DFT results

ScNiRhZn (space group F-43m) by r²SCAN -> R at λ = 450 nm 42 %, R at λ = 550 nm 53 %, R at λ = 633 nm 53 %, R at λ = 650 nm 55 %
BaIrAl3 (space group Imma) by r²SCAN -> R at λ = 450 nm 50 %, R at λ = 550 nm 48 %, R at λ = 633 nm 48 %, R at λ = 650 nm 48 %
Sr4Mg3In (space group P4/mmm) by r²SCAN -> R at λ = 450 nm 58 %, R at λ = 550 nm 64 %, R at λ = 633 nm 56 %, R at λ = 650 nm 55 %
SrRh6SbAs3 (space group P-6m2, No. 187) by r²SCAN -> R at λ = 450 nm 50 %, R at λ = 550 nm 55 %, R at λ = 633 nm 51 %, R at λ = 650 nm 51 %
YSi2 (space group P6/mmm, No. 191) by r²SCAN -> R at λ = 450 nm 65 %, R at λ = 550 nm 69 %, R at λ = 633 nm 71 %, R at λ = 650 nm 71 %
Ba2Pt3CuGe4 (space group P-4m2) by r²SCAN -> R at λ = 450 nm 45 %, R at λ = 550 nm 53 %, R at λ = 633 nm 62 %, R at λ = 650 nm 62 %
Ag4GeSb3Te8 (space group R-3m, No. 166) by r2SCAN+rVV10 -> R at λ = 450 nm 74 %, R at λ = 550 nm 71 %, R at λ = 633 nm 63 %, R at λ = 650 nm 62 %
HfRuIn5 (space group P4/mmm, No. 123) by r²SCAN -> R at λ = 450 nm 51 %, R at λ = 550 nm 47 %, R at λ = 633 nm 47 %, R at λ = 650 nm 48 %
ScPt2Si3 (space group C2/m, No. 12) by r²SCAN -> R at λ = 450 nm 46 %, R at λ = 550 nm 46 %, R at λ = 633 nm 45 %, R at λ = 650 nm 44 %
CaCu9Ge4 (space group I4/mcm, No. 140) by r²SCAN -> R at λ = 450 nm 56 %, R at λ = 550 nm 66 %, R at λ = 633 nm 66 %, R at λ = 650 nm 65 %
SrPd2In2 (space group I4/mmm, No. 139) by r²SCAN -> R at λ = 450 nm 46 %, R at λ = 550 nm 69 %, R at λ = 633 nm 77 %, R at λ = 650 nm 77 %
ScRhSi3 (space group Cmmm) by r²SCAN -> R at λ = 450 nm 46 %, R at λ = 550 nm 46 %, R at λ = 633 nm 45 %, R at λ = 650 nm 45 %
La2RhZn4Ga3 (space group P-4m2, No. 115) by r²SCAN -> R at λ = 450 nm 52 %, R at λ = 550 nm 57 %, R at λ = 633 nm 60 %, R at λ = 650 nm 61 %
LaY2Rh9 (space group R-3m, No. 166) by r²SCAN -> R at λ = 450 nm 60 %, R at λ = 550 nm 66 %, R at λ = 633 nm 69 %, R at λ = 650 nm 69 %
Ta2CuAu (space group Pmm2) by r²SCAN -> R at λ = 450 nm 51 %, R at λ = 550 nm 53 %, R at λ = 633 nm 51 %, R at λ = 650 nm 51 %
Nb3Ir4Zn (space group P4/mmm, No. 123) by r²SCAN -> R at λ = 450 nm 58 %, R at λ = 550 nm 57 %, R at λ = 633 nm 54 %, R at λ = 650 nm 53 %
CaY3Mg8 (space group P3m1, No. 156) by r²SCAN -> R at λ = 450 nm 56 %, R at λ = 550 nm 47 %, R at λ = 633 nm 59 %, R at λ = 650 nm 63 %
Ca3PdPt8 (space group R3m, No. 160) by r²SCAN -> R at λ = 450 nm 56 %, R at λ = 550 nm 63 %, R at λ = 633 nm 64 %, R at λ = 650 nm 64 %
PtCu5 (space group C2/m, No. 12) by r²SCAN -> R at λ = 450 nm 58 %, R at λ = 550 nm 62 %, R at λ = 633 nm 67 %, R at λ = 650 nm 67 %
Ca2Pt2O7 (space group Fd-3m, No. 227) by r²SCAN -> R at λ = 450 nm 24 %, R at λ = 550 nm 17 %, R at λ = 633 nm 14 %, R at λ = 650 nm 13 %
ScPtSi (space group Pnma, No. 62) by r²SCAN -> R at λ = 450 nm 42 %, R at λ = 550 nm 42 %, R at λ = 633 nm 48 %, R at λ = 650 nm 49 %
La2Ni4PtGe3 (space group P-4m2, No. 115) by r²SCAN -> R at λ = 450 nm 41 %, R at λ = 550 nm 53 %, R at λ = 633 nm 59 %, R at λ = 650 nm 58 %
Sr2CuZn5 (space group Cmcm) by r²SCAN -> R at λ = 450 nm 67 %, R at λ = 550 nm 67 %, R at λ = 633 nm 72 %, R at λ = 650 nm 72 %
Tb5NiPb3 (space group P63/mcm, No. 193) by r²SCAN -> R at λ = 450 nm 51 %, R at λ = 550 nm 44 %, R at λ = 633 nm 47 %, R at λ = 650 nm 48 %
YNiRh2 (space group R-3m, No. 166) by r²SCAN -> R at λ = 450 nm 61 %, R at λ = 550 nm 63 %, R at λ = 633 nm 70 %, R at λ = 650 nm 70 %
Ni2GaTe3 (space group P-3m1, No. 164) by r2SCAN+rVV10 -> R at λ = 450 nm 52 %, R at λ = 550 nm 60 %, R at λ = 633 nm 64 %, R at λ = 650 nm 64 %
Sr2Ir3PdSn4 (space group P-4m2, No. 115) by r²SCAN -> R at λ = 450 nm 45 %, R at λ = 550 nm 55 %, R at λ = 633 nm 59 %, R at λ = 650 nm 60 %
Na2HfSnTe4 (space group P2/m, No. 10) by r2SCAN+rVV10 -> R at λ = 450 nm 33 %, R at λ = 550 nm 31 %, R at λ = 633 nm 37 %, R at λ = 650 nm 39 %
Ca3PtGe3 (space group C2/m, No. 12) by r²SCAN -> R at λ = 450 nm 44 %, R at λ = 550 nm 40 %, R at λ = 633 nm 38 %, R at λ = 650 nm 37 %
MgWB4 (space group Immm, No. 71) by r²SCAN -> R at λ = 450 nm 39 %, R at λ = 550 nm 44 %, R at λ = 633 nm 52 %, R at λ = 650 nm 54 %
SrPdSi3 (space group I4mm, No. 107) by r²SCAN -> R at λ = 450 nm 48 %, R at λ = 550 nm 45 %, R at λ = 633 nm 46 %, R at λ = 650 nm 47 %
LaPdZn6 (space group P4/mmm) by r²SCAN -> R at λ = 450 nm 62 %, R at λ = 550 nm 73 %, R at λ = 633 nm 72 %, R at λ = 650 nm 72 %